Task: estimate the HSE06 with spin–orbit coupling result for the interface of In0.875Ga0.125P with In0.8125Al0.1875P, (110) orientation, at the in-plane lattice constant of InP.
Answer: conduction band offset of In0.8125Al0.1875P with respect to In0.875Ga0.125P 0.218 eV, valence band offset of In0.875Ga0.125P with respect to In0.8125Al0.1875P 0.082 eV, computed Eg(In0.875Ga0.125P) 1.314 eV and computed Eg(In0.8125Al0.1875P) 1.614 eV

Q: What does r²SCAN give for strontium lanthanum copper oxide (Sr2LaCu3O6) in No. 123?
A: The energy above the hull (EAH) is 34 meV per atom, the crystal binding energy relative to isolated atoms is 5.12 eV per atom and the calculated density is 5.80 g/cc.